Simulation summary

Compound  Symmetry  Theory  Remark  Result
TiCuP  Pnma  r²SCAN  metallic, and in good metals electrons carry most of the heat  K/G 1.95; longitudinal sound velocity 6.82 km/s; transverse sound velocity 3.77 km/s; average speed of sound 4.20 km/s; Debye temperature θD 531 K; minimum lattice thermal conductivity κ_min 1.4 W/mK
Y2WC2  P42/mnm  r²SCAN  -  ε1 at 633 nm 1.3; ε2 at 633 nm 15
SrY2S3  Immm  r²SCAN  -  electric field gradient (EFG) Vzz at strontium nuclei -2.92 ×10²¹ V/m²; EFG asymmetry parameter η at the Sr site 0.50; magnitude of the Sr quadrupole coupling constant 21.6 MHz; highest-frequency Sr NQR line 3.52 MHz; electric field gradient (EFG) Vzz at yttrium nuclei 2.77 ×10²¹ V/m²; EFG asymmetry parameter η at the Y site 0.01
Cs3WH7  Fmm2  HSE06  -  size of the largest magnetic moment inside any tungsten atomic sphere 0.58 μ_B